DFT results

yttrium orthoscandate (YScO3) (Pnma) / r2SCAN, harmonic, at constant volume / harmonic vibrational heat capacity at 298 K calculated with r2SCAN: 98.0 J/(mol K)
ordered Hf0.25Ti0.75N (Pm-3m) / r2SCAN, harmonic, at constant volume / harmonic vibrational heat capacity at 298 K calculated with r2SCAN: 38.0 J/(mol K)